[r²SCAN with HSE06 band edges] titanite-type CaAlTaO5, Si-on-Al substitution (SiAl) (remark: further charges may be stable): PL band width W(300 K) for hole capture by the 0 state = 0.70 eV
[HSE] Cs2Hg2UBr6 (C2/m, #12): computed minimum direct energy gap = 2.57 eV
[PET-MAD-S 1.6 (machine-learned potential)] Fr2NaGaF6 (Fm-3m, #225), constrained to the Fr2NaInF6 lattice: softest optical mode frequency at q = 0 (negative if unstable) = -46.59 cm^-1
[HSE06 + SOC] MgGaAlTe3Se (P1, #1), electron carriers: S (300 K, doping 1e+18 cm⁻³) = -382 μV/K, S (300 K, doping 1e+19 cm⁻³) = -198 μV/K, S (300 K, doping 1e+20 cm⁻³) = -82 μV/K, S (300 K, doping 1e+21 cm⁻³) = -32 μV/K